## K3LaPr2Te6 (space group #12)
r2SCAN+rVV10 results
unit-cell volume (Z = 2): 905.5 Å³
volume per atom: 37.73 Å³

## VWCO (space group #156)
PET-OMAD-S (machine-learned potential) results
cell volume V: 45.69 Å³
number of atoms in the cell: 4

## hexagonal lanthanum sesquioxide (space group #164)
LAK results
cell volume (Z = 1): 84.77 Å³
volume per atom: 16.95 Å³

## MgGa (space group #187)
vdW-DF3-opt1 results
cell volume (Z = 1): 38.48 Å³

## Pt2S2SeTe (space group P3m1)
r2SCAN+rVV10 results
unit-cell volume: 126.3 Å³
number of atoms in the cell: 6

## In3Ga2PSb4 (space group Imm2)
PET-MAD-S 1.6 (machine-learned potential) results
cell volume: 610.2 Å³
number of formula units Z: 2

## zincblende aluminum monophosphide (space group #216)
DFT-LDA results
cell volume: 161.3 Å³
number of atoms in the cell: 8

## Ag2CdSiS2Se2 (space group #42)
BEEF-vdW results
volume of the conventional unit cell (32 atoms): 808.6 Å³

## BaMg (space group #221)
HSE results
volume of the conventional unit cell (Z = 1): 83.57 Å³

## Mg2GdCu (space group #139)
HSE results
unit-cell volume: 170.2 Å³
number of formula units Z: 2

## ZnGeSe (space group P3m1)
r²SCAN results
volume of the unit cell (3 atoms): 58.54 Å³
volume per atom: 19.51 Å³

## cubic germanium(II) selenide
DFT-LDA results
cell volume V (Z = 4): 167.2 Å³
volume per atom: 20.90 Å³